Simulation summary

Compound  Space group  System  Method  Remark  Result
Mn₅Ir₄ intermetallic  I4/mmm  at a pressure of 3 GPa  HSE12s  not the ground state  D(E) averaged from about 0.2 eV below to about 0.2 eV above E_F 0.566 states/eV per atom; electron spin polarization in an energy window around E_F 15.12 %; maximum local spin moment 4.431 μ_B
Pt₆Sn₂B (platinum tin boride)  C2/m  -  r²SCAN  -  electric field gradient V_zz at Sn 5.87 ×10²¹ V/m²; EFG asymmetry parameter η at the Sn site 0.70; electric field gradient V_zz at B 2.00 ×10²¹ V/m²; EFG asymmetry parameter η at the B site 0.17; B quadrupolar coupling constant C_Q (absolute value) 1.96 MHz; frequency of the uppermost B NQR line 0.987 MHz
FeInGaF₆ (iron indium gallium fluoride)  C2  -  r2SCAN+U  -  electric field gradient V_zz at Fe 18.7 ×10²¹ V/m²; EFG asymmetry parameter η at the Fe site 0.45; electric field gradient V_zz at In -2.28 ×10²¹ V/m²; EFG asymmetry parameter η at the In site 0.20; In quadrupolar coupling constant C_Q (absolute value) 42.6 MHz; frequency of the uppermost In NQR line 7.08 MHz
Pt₃Zn₂Al intermetallic  Cmmm  -  r²SCAN  -  width of the energy range where the principal components of Re ε differ in sign 0.00 eV; absorptive part ε_2 of the interband dielectric function averaged from 800 to 2500 nm 13
Hf₄RuRh₃ intermetallic  P4/mmm  -  r²SCAN  -  intraband plasma frequency 5.75 eV; rms Fermi velocity ⟨v_F²⟩^(1/2) 5.26 ×10⁵ m/s; ρ_0 × λ 8.27 ×10⁻¹⁶ Ω m²; minimum plasma frequency 5.59 eV; maximum plasma frequency 5.83 eV; product of resistivity and electron mean free path along the most favourable axis 8.19 ×10⁻¹⁶ Ω m²
As₂MnNaO₇  C2  -  r2SCAN+U  -  electron effective mass m_n* (density of states) 2.3 m_0; effective conduction band density of states (300 K) 8.5e+19 per cm³; energy separation to the next conduction band of the same spin 2.04 eV; hole effective mass 1.0 m_0; DOS effective mass m*_DOS (holes) 2.8 m_0; N_V (300 K) 1.2e+20 per cm³
BCa₃O₃P  P6₃/mmc  -  r²SCAN  -  ab-plane hole mass 43 m_0; m*_h,∥c 0.57 m_0
Pr2Bi  I4/mmm  -  r2SCAN+rVV10  -  shear modulus 31.5 GPa; Young's modulus (Y) 79.7 GPa; Poisson coefficient 0.27; crystallographic density D_x 8.34 g/cm3; incompressibility K 56.5 GPa; A_U 0.39
C₂₀H₁₄O₂  P1̄  substitutional fluorine on the oxygen site (FO)  HSE06  further charges may be stable  transition level ε(0/+1) measured from the VBM 1.46 eV; transition level ε(0/+1) measured down from the CBM 2.12 eV
Na2CoPdO4  P2/m  -  r2SCAN+U  -  ⟨V_Bader⟩(Na) 7.5 Å³; ⟨V_Bader⟩(Co) 7.6 Å³; ⟨V_Bader⟩(Pd) 13.0 Å³; ⟨V_Bader⟩(O) 12.0 Å³
BiScTeO6  P-31c  (0001) surface, ending in half a plane of Bi over 3 O  r²SCAN  -  E_surf 0.66 J/m^2
Fr₂Tl₃Sb (francium thallium antimonide)  C2/c  -  r²SCAN  -  calculated band-gap energy (incl. SOC) 0.00 eV